Computed values

When rock-salt CdO is calculated with MACE-MPA-0 (machine-learned potential), the cell volume is 108.8 Å³ and the number of formula units Z is 4.
We ran r2SCAN on RbLiZrF₆ in P312 and found that its cell volume is 153.3 Å³, its number of atoms in the cell is 9 and its volume per atom is 17.03 Å³.